* Rh3Ta2(010) surface (Fdd2, #43), 9.8 Å thick film: DFT-HSE06 density of states within about 0.2 eV of the Fermi level 0.645 states/eV per atom
* RuSiY2 (Amm2, #38): DFT-PBEsol density of states within about 0.2 eV of the Fermi level 0.622 states/eV per atom, mean Fermi velocity 3.010 10⁵ m/s, shear modulus (Hill average) 33.05 GPa, Young's modulus (Hill average) 88.48 GPa, Drude plasma energy (mean over directions) 2.952 eV, resistivity times mean free path, ρλ (mean over directions) 20.48 10⁻¹⁶ Ω m²
* AlAs2In3Sb2 (R3m, #160), (0001) plane strained biaxially by +2.4%: BEEF-vdW density of states within about 0.2 eV of the Fermi level 0.051 states/eV per atom, energy relative to the unstrained cell 9.491 meV/atom, mean in-plane stress, positive in tension 1.907 GPa
* AgCuF2 (Pmma, #51): DFT-PBEsol density of states within about 0.2 eV of the Fermi level 0.739 states/eV per atom
* PtSrZn(11-20) surface (P-6m2, #187), 10.8 Å thick film: r2SCAN+rVV10 density of states within about 0.2 eV of the Fermi level 0.386 states/eV per atom
* AgGeSb (F-43m, #216), keeping the AgSnSb lattice: DFT-r2SCAN density of states within about 0.2 eV of the Fermi level 0.261 states/eV per atom, mean Fermi velocity 5.361 10⁵ m/s
* Ru5Ge (Cmmm), +4.5% shear strain between [001] and [100]: optPBE-vdW density of states within about 0.2 eV of the Fermi level 1.116 states/eV per atom
* BaSrZn4 (P6/mmm): DFT-r2SCAN density of states within about 0.2 eV of the Fermi level 0.755 states/eV per atom, Drude plasma energy (mean over directions) 4.827 eV, Drude plasma energy (in the basal plane) 5.388 eV, Drude plasma energy (along c) 3.440 eV, resistivity times mean free path, ρλ (mean over directions) 13.32 10⁻¹⁶ Ω m², resistivity times mean free path, ρλ (in the basal plane) 10.57 10⁻¹⁶ Ω m²
* L1₂-ordered AgPt3, (001) plane strained biaxially by +1.6%: SCAN density of states within about 0.2 eV of the Fermi level 0.827 states/eV per atom, mean Fermi velocity 4.344 10⁵ m/s
* Al2BaMgSi (Imm2, #44): HSEsol+SOC density of states within about 0.2 eV of the Fermi level 0.207 states/eV per atom
* Se2Sn2Te3Zn3 (C2/m, #12): DFT-r2SCAN density of states within about 0.2 eV of the Fermi level 0.144 states/eV per atom
* LaIrSb2 (P4/nmm): DFT (LDA) density of states within about 0.2 eV of the Fermi level 0.600 states/eV per atom
* AsMnSr (P4/nmm, #129): r2SCAN+D3(BJ) (remark: not the ground state; doubtful: it relaxed to a cell whose proportions differ from the given one's by over 8%) density of states within about 0.2 eV of the Fermi level 0.346 states/eV per atom, spin polarisation near the Fermi level -73.84 %, shear modulus (Hill average) 20.79 GPa, Young's modulus (Hill average) 48.84 GPa, elastic constant C11 102.4 GPa, elastic constant C12 20.60 GPa
* La5P4S(100) surface (I4/mmm, #139), 8.4 Å thick film: r2SCAN+SOC (remark: doubtful) density of states within about 0.2 eV of the Fermi level 0.344 states/eV per atom
* Ru3Si3WZr2 (Amm2, #38): DFT-r2SCAN density of states within about 0.2 eV of the Fermi level 0.542 states/eV per atom
* EuLaPd2Sb2 (P-3m1): DFT (LDA) density of states within about 0.2 eV of the Fermi level 1.911 states/eV per atom, spin polarisation near the Fermi level 81.91 %, largest spin moment on one atom 6.613 μB
* Ca4InPd(001) surface (C2/c, #15), 5.6 Å thick film: rev-vdW-DF2 density of states within about 0.2 eV of the Fermi level 0.721 states/eV per atom
* Al4AuRh3 (P4/mmm, #123): r2SCAN+SOC density of states within about 0.2 eV of the Fermi level 0.244 states/eV per atom
* AuInPd2 (I4/mmm, #139): DFT-PBEsol density of states within about 0.2 eV of the Fermi level 0.266 states/eV per atom, shear modulus (Hill average) 46.68 GPa, Young's modulus (Hill average) 128.1 GPa, elastic constant C11 210.5 GPa, elastic constant C12 133.9 GPa, elastic constant C13 153.2 GPa
* Al5CuNi4 (P4/mmm, #123): DFT-HSE06 density of states within about 0.2 eV of the Fermi level 0.271 states/eV per atom
* Hf3Te2 (I4/mmm, #139), under uniaxial strain of +1.5% in the [100] direction: rev-vdW-DF2 density of states within about 0.2 eV of the Fermi level 0.547 states/eV per atom, energy relative to the unstrained cell 1.597 meV/atom, uniaxial stress, positive in tension 1.433 GPa
* NiSi2Y2(001) surface (C2/m, #12), 8.8 Å thick film: DFT-HSE06 density of states within about 0.2 eV of the Fermi level 0.247 states/eV per atom
* Ir2VW (Cmmm, #65): DFT (LDA) density of states within about 0.2 eV of the Fermi level 0.777 states/eV per atom, mean Fermi velocity 4.941 10⁵ m/s
* Sr2Ga3 (Fdd2), (100) surface, 15.6 Å film: DFT-PBEsol density of states within about 0.2 eV of the Fermi level 0.633 states/eV per atom